We ran DFT (r2SCAN) on CoTi2N2 (P4/nmm) and found that its magnetic moment is 0.00 μB per formula unit.

We ran DFT (r2SCAN) on La2Mo2O9 (P1) and found that its magnetic moment is 0.00 μB per formula unit.

When rhombohedral Tl3SbSe3 (R3m) is calculated with r2SCAN+rVV10, the magnetic moment is 0.00 μB per formula unit.

When trigonal Rh2Ni (P-3m1) is calculated with DFT-LDA, the magnetic moment is 0.28 μB per formula unit.

We ran MS2 on TaCo4Cu (F-43m) and found that its magnetic moment is 2.86 μB per formula unit.

When rhombohedral CsSn7Se14 (R-3) is calculated with r2SCAN+rVV10, the magnetic moment is 0.00 μB per formula unit.

When tolbachite (CuCl2) is calculated with PBE+D2, the magnetic moment is 0.00 μB per formula unit.

When RbCuS (P63/mmc) is calculated with hybrid DFT (HSE06), the magnetic moment is 0.00 μB per formula unit.

We ran DFT-LDA on orthorhombic CrGe2S3 (Immm) (remark: another spin order may be lower) and found that its magnetic moment is 4.00 μB per formula unit.

We ran r2SCAN+U on tetragonal Cs2BaU2O7 (I4/mmm) and found that its magnetic moment is 0.00 μB per formula unit.

We ran DFT (r2SCAN) on trigonal Rb3Sr(BO3)2 (P-3m1) and found that its magnetic moment is 1.00 μB per formula unit.

We ran DFT-LDA on hexagonal Mn2CoNiGe2 (P-6m2) (remark: other calculations of this phase find no net moment) and found that its magnetic moment is 5.04 μB per formula unit.

When tetragonal RuPd3Ge2Si2 (P4mm) is calculated with DFT (r2SCAN) (remark: another spin order may be lower), the magnetic moment is 0.57 μB per formula unit.

When tetragonal KAg2BaTe4 (I4mm) is calculated with r2SCAN+rVV10, the magnetic moment is 0.00 μB per formula unit.

We ran PBE+U on monoclinic Mn2FeF9 (C2/c) (remark: another spin order may be lower) and found that its magnetic moment is 13.00 μB per formula unit.

We ran HSE12s on tetragonal DyIrSi3 (I4mm) (remark: other calculations of this phase find no net moment) and found that its magnetic moment is 4.97 μB per formula unit.